First-principles data

With self-consistent phonons (a learned potential corrected by PBEsol, on DFT's structure as the potential relaxed it when warm), we obtain for Cd4Mg7Ag2I18Br6 [P312] (temperature: 300) a vibrational entropy at 300 K by SCPH in a potential corrected to PBEsol of 1758 J/(mol K) and an anharmonicity σ, without zero-point motion, at 300 K by SCPH in a potential corrected to PBEsol of 0.39.